Calculated properties

| crystal | symmetry | theory | result |
|---|---|---|---|
| rhombohedral RbKAuI | R3m | r²SCAN+rVV10 | electron mass (in the ab plane) 0.45 m_e; electron mass (along c) 1.2 m_e |
| C24H22O4 | P-1 | r²SCAN+rVV10 | electron mass (at 17° from the normal to the ac plane) 1.7 m_e; electron mass (at 12° from c) 5.1 m_e; electron mass (at 8° from the normal to the bc plane) 20 m_e |